Calculated properties

## Ti3NbGa2 (space group P-3m1)
r2SCAN meta-GGA results
resistivity times mean free path along worst axis: 28.8 ×10⁻¹⁶ Ω m²